DFT results

Task: estimate the PBEsol result for V<sub>3</sub>Mo<sub>3</sub>Si<sub>2</sub> [No. 155].
Answer: logarithmic mean energy of the phonons that couple 29.1 meV, London penetration depth without defects 74 nm, coherence length without defects 2614 nm and product of λ and the phonons' mean square energy 327 meV²